Computed values

Calculations on Ti1 V5(111) in C2/m, #12 with DFT-PBEsol yield an E$_{surf}$ of 2.69 J/m². Calculations on Mg5 Pt3(100) in I4/mcm, #140 (10.2 Å thick film) with DFT-r2SCAN yield an E$_{surf}$ of 1.34 J/m².